DFT results

Q: What does r²SCAN give for CaLaNi2Ge4 (Amm2)?
A: The field gradient Vzz (Ca) is 0.77 ×10²¹ V/m², the field gradient's asymmetry (Ca) is 0.67, the quadrupole coupling size (Ca) is 0.759 MHz, the highest NQR line (Ca) is 0.155 MHz, the field gradient Vzz (La) is 4.69 ×10²¹ V/m² and the field gradient's asymmetry (La) is 0.95.

Task: estimate the r2SCAN+rVV10 result for C12H9BrClN3O3 (Cc, monoclinic).
Answer: field gradient Vzz (Br) 83.3 ×10²¹ V/m², field gradient's asymmetry (Br) 0.17, quadrupole coupling size (Br) 622 MHz, highest NQR line (Br) 312 MHz, field gradient Vzz (Cl) 36.2 ×10²¹ V/m² and field gradient's asymmetry (Cl) 0.24

Q: What does r²SCAN give for MnPt3Zn2 (P4/mmm)?
A: The field gradient Vzz (Mn) is -2.28 ×10²¹ V/m², the field gradient's asymmetry (Mn) is 0.00, the quadrupole coupling size (Mn) is 18.2 MHz, the highest NQR line (Mn) is 5.46 MHz, the field gradient Vzz (Zn) is -2.15 ×10²¹ V/m² and the field gradient's asymmetry (Zn) is 0.00.

Q: What does r2SCAN+rVV10 give for Nb3MoSeS7 (R3m, rhombohedral)?
A: The field gradient Vzz (Mo) is -7.66 ×10²¹ V/m², the field gradient's asymmetry (Mo) is 0.00, the quadrupole coupling size (Mo) is 4.08 MHz, the highest NQR line (Mo) is 1.22 MHz, the field gradient Vzz (Se) is -11.1 ×10²¹ V/m² and the field gradient's asymmetry (Se) is 0.00.

Task: estimate the r²SCAN result for SrMnRuP2 (I-4m2, tetragonal).
Answer: field gradient Vzz (Sr) -2.92 ×10²¹ V/m², field gradient's asymmetry (Sr) 0.33, quadrupole coupling size (Sr) 21.5 MHz, highest NQR line (Sr) 3.55 MHz, field gradient Vzz (Mn) 3.07 ×10²¹ V/m² and field gradient's asymmetry (Mn) 0.93

Task: estimate the r²SCAN result for Ba2SrMg2In2 (R-3m).
Answer: field gradient Vzz (Ba) 3.52 ×10²¹ V/m², field gradient's asymmetry (Ba) 0.00, quadrupole coupling size (Ba) 20.1 MHz, highest NQR line (Ba) 10.0 MHz, field gradient Vzz (Sr) 1.36 ×10²¹ V/m² and field gradient's asymmetry (Sr) 0.00

Task: estimate the r2SCAN+U result for CuInF5 (C2/c, monoclinic).
Answer: field gradient Vzz (Cu) -23.1 ×10²¹ V/m², field gradient's asymmetry (Cu) 0.29, quadrupole coupling size (Cu) 123 MHz, highest NQR line (Cu) 62.2 MHz, field gradient Vzz (In) -4.30 ×10²¹ V/m² and field gradient's asymmetry (In) 0.73

Task: estimate the r2SCAN+rVV10 result for RbFeS2 (C2/c).
Answer: field gradient Vzz (S) -4.91 ×10²¹ V/m², field gradient's asymmetry (S) 0.21, quadrupole coupling size (S) 8.24 MHz and highest NQR line (S) 4.15 MHz

Task: estimate the r²SCAN result for CaYAl (P63/mmc, hexagonal).
Answer: field gradient Vzz (Ca) 0.32 ×10²¹ V/m², field gradient's asymmetry (Ca) 0.00, quadrupole coupling size (Ca) 0.313 MHz, highest NQR line (Ca) 0.067 MHz, field gradient Vzz (Y) -1.62 ×10²¹ V/m² and field gradient's asymmetry (Y) 0.00

Task: estimate the r²SCAN result for Ti4GaAsN2 (P-6m2, hexagonal).
Answer: field gradient Vzz (Ga) -15.5 ×10²¹ V/m², field gradient's asymmetry (Ga) 0.00, quadrupole coupling size (Ga) 64.3 MHz, highest NQR line (Ga) 32.1 MHz, field gradient Vzz (As) -8.23 ×10²¹ V/m² and field gradient's asymmetry (As) 0.00

Q: What does r²SCAN give for CrMn2Ru (P4/mmm, tetragonal)?
A: The field gradient Vzz (Cr) is 3.64 ×10²¹ V/m², the field gradient's asymmetry (Cr) is 0.00, the quadrupole coupling size (Cr) is 13.2 MHz, the highest NQR line (Cr) is 6.60 MHz, the field gradient Vzz (Mn) is 3.87 ×10²¹ V/m² and the field gradient's asymmetry (Mn) is 0.70.

Q: What does r2SCAN+rVV10 give for ordered CsTe0.5S0.5 (Pnma, orthorhombic)?
A: The field gradient Vzz (S) is 18.2 ×10²¹ V/m², the field gradient's asymmetry (S) is 0.27, the quadrupole coupling size (S) is 30.5 MHz and the highest NQR line (S) is 15.4 MHz.

Task: estimate the r²SCAN result for EuDyCuS3 (Pnma, orthorhombic).
Answer: field gradient Vzz (Eu) -3.47 ×10²¹ V/m², field gradient's asymmetry (Eu) 0.72, quadrupole coupling size (Eu) 75.8 MHz, highest NQR line (Eu) 21.0 MHz, field gradient Vzz (Cu) -1.14 ×10²¹ V/m² and field gradient's asymmetry (Cu) 0.45

Task: estimate the r²SCAN result for TiNbNiAu (P4mm, tetragonal).
Answer: field gradient Vzz (Ti) 1.35 ×10²¹ V/m², field gradient's asymmetry (Ti) 0.00, quadrupole coupling size (Ti) 8.06 MHz, highest NQR line (Ti) 1.73 MHz, field gradient Vzz (Nb) 5.80 ×10²¹ V/m² and field gradient's asymmetry (Nb) 0.00

Q: What does r²SCAN give for Sr2RhAg3Sn4 (P-4m2, tetragonal)?
A: The field gradient Vzz (Sr) is -0.81 ×10²¹ V/m², the field gradient's asymmetry (Sr) is 0.31, the quadrupole coupling size (Sr) is 5.95 MHz, the highest NQR line (Sr) is 0.984 MHz, the field gradient Vzz (Rh) is -0.12 ×10²¹ V/m² and the field gradient's asymmetry (Rh) is 0.00.

Task: estimate the r²SCAN result for LiAcO2 (Cmcm, orthorhombic).
Answer: field gradient Vzz (Li) -0.024 ×10²¹ V/m², field gradient's asymmetry (Li) 0.61, quadrupole coupling size (Li) 0.023 MHz, highest NQR line (Li) 0.012 MHz, field gradient Vzz (Ac) -17.2 ×10²¹ V/m² and field gradient's asymmetry (Ac) 0.77

Q: What does r²SCAN give for Sc3VC4 (Immm, orthorhombic)?
A: The field gradient Vzz (V) is -3.35 ×10²¹ V/m², the field gradient's asymmetry (V) is 0.80, the quadrupole coupling size (V) is 4.22 MHz, the highest NQR line (V) is 0.842 MHz, the field gradient Vzz (C) is 1.43 ×10²¹ V/m² and the field gradient's asymmetry (C) is 0.08.

Task: estimate the r2SCAN+rVV10 result for BaAuVTe3 (P21/m).
Answer: field gradient Vzz (Ba) 3.01 ×10²¹ V/m², field gradient's asymmetry (Ba) 0.71, quadrupole coupling size (Ba) 17.2 MHz, highest NQR line (Ba) 9.28 MHz, field gradient Vzz (V) -3.81 ×10²¹ V/m² and field gradient's asymmetry (V) 0.44

Task: estimate the r²SCAN result for CuAuAl (C2/m).
Answer: field gradient Vzz (Cu) -2.30 ×10²¹ V/m², field gradient's asymmetry (Cu) 0.57, quadrupole coupling size (Cu) 12.2 MHz, highest NQR line (Cu) 6.44 MHz, field gradient Vzz (Al) 1.80 ×10²¹ V/m² and field gradient's asymmetry (Al) 0.40

Q: What does r2SCAN+rVV10 give for Y6MnBi2 (P-62m)?
A: The field gradient Vzz (Mn) is -0.02 ×10²¹ V/m², the field gradient Vzz (Bi) is 2.11 ×10²¹ V/m², the field gradient's asymmetry (Bi) is 0.00, the quadrupole coupling size (Bi) is 21.5 MHz and the highest NQR line (Bi) is 3.59 MHz.

Q: What does r²SCAN give for CuFeCr4Se8 (F-43m, cubic)?
A: The field gradient Vzz (Cu) is 0.00 ×10²¹ V/m², the field gradient Vzz (Fe) is 0.00 ×10²¹ V/m², the field gradient Vzz (Cr) is -0.51 ×10²¹ V/m², the field gradient's asymmetry (Cr) is 0.00, the quadrupole coupling size (Cr) is 1.86 MHz and the highest NQR line (Cr) is 0.930 MHz.

Q: What does r²SCAN give for SrLa3V4O16 (P-4m2, tetragonal)?
A: The field gradient Vzz (Sr) is 0.76 ×10²¹ V/m², the field gradient's asymmetry (Sr) is 0.00, the quadrupole coupling size (Sr) is 5.58 MHz and the highest NQR line (Sr) is 0.929 MHz.

Q: What does r²SCAN give for Y3ScIr8 (R3m, rhombohedral)?
A: The field gradient Vzz (Sc) is -0.31 ×10²¹ V/m², the field gradient's asymmetry (Sc) is 0.00, the quadrupole coupling size (Sc) is 1.64 MHz and the highest NQR line (Sc) is 0.351 MHz.

Task: estimate the r²SCAN result for CoGaGe (P4/nmm, tetragonal).
Answer: field gradient Vzz (Co) -3.35 ×10²¹ V/m², field gradient's asymmetry (Co) 0.00, quadrupole coupling size (Co) 34.1 MHz, highest NQR line (Co) 7.30 MHz, field gradient Vzz (Ga) -5.23 ×10²¹ V/m² and field gradient's asymmetry (Ga) 0.00

Task: estimate the r²SCAN result for Nb4NiC2 (Cmcm, orthorhombic).
Answer: field gradient Vzz (Ni) -5.07 ×10²¹ V/m², field gradient's asymmetry (Ni) 0.58, quadrupole coupling size (Ni) 19.8 MHz, highest NQR line (Ni) 10.5 MHz, field gradient Vzz (C) -0.39 ×10²¹ V/m² and field gradient's asymmetry (C) 0.01

Task: estimate the r2SCAN+rVV10 result for RbAg2IBr2 (P21/m).
Answer: field gradient Vzz (Rb) 1.93 ×10²¹ V/m², field gradient's asymmetry (Rb) 0.01, quadrupole coupling size (Rb) 6.24 MHz, highest NQR line (Rb) 3.12 MHz, field gradient Vzz (Ag) 3.16 ×10²¹ V/m² and field gradient's asymmetry (Ag) 0.68

Q: What does r2SCAN+rVV10 give for KNaNbCl6 (P-31c, trigonal)?
A: The field gradient Vzz (Cl) is 8.70 ×10²¹ V/m², the field gradient's asymmetry (Cl) is 0.47, the quadrupole coupling size (Cl) is 17.2 MHz and the highest NQR line (Cl) is 8.90 MHz.

Task: estimate the r²SCAN result for ordered Zr1.5Ti0.5Ga (Cmmm, orthorhombic).
Answer: field gradient Vzz (Ti) -1.00 ×10²¹ V/m², field gradient's asymmetry (Ti) 0.08, quadrupole coupling size (Ti) 5.99 MHz, highest NQR line (Ti) 1.28 MHz, field gradient Vzz (Ga) 2.22 ×10²¹ V/m² and field gradient's asymmetry (Ga) 0.26

Task: estimate the r²SCAN result for NbSn5 (Pmma).
Answer: field gradient Vzz (Nb) 6.56 ×10²¹ V/m², field gradient's asymmetry (Nb) 0.07, quadrupole coupling size (Nb) 50.8 MHz and highest NQR line (Nb) 8.45 MHz

Q: What does r²SCAN give for Ra2NiCoS4 (P4mm)?
A: The field gradient Vzz (Ni) is 2.18 ×10²¹ V/m², the field gradient's asymmetry (Ni) is 0.22, the quadrupole coupling size (Ni) is 8.54 MHz, the highest NQR line (Ni) is 4.31 MHz, the field gradient Vzz (Co) is -4.69 ×10²¹ V/m² and the field gradient's asymmetry (Co) is 0.90.

Q: What does r2SCAN+U give for KCeCr2O8 (P-3m1, trigonal)?
A: The field gradient Vzz (K) is -1.73 ×10²¹ V/m², the field gradient's asymmetry (K) is 0.00, the quadrupole coupling size (K) is 2.53 MHz, the highest NQR line (K) is 1.26 MHz, the field gradient Vzz (Cr) is -0.91 ×10²¹ V/m² and the field gradient's asymmetry (Cr) is 0.00.

Q: What does r²SCAN give for BaP4O11 (P21/c, monoclinic)?
A: The field gradient Vzz (Ba) is -13.7 ×10²¹ V/m², the field gradient's asymmetry (Ba) is 0.11, the quadrupole coupling size (Ba) is 78.3 MHz and the highest NQR line (Ba) is 39.2 MHz.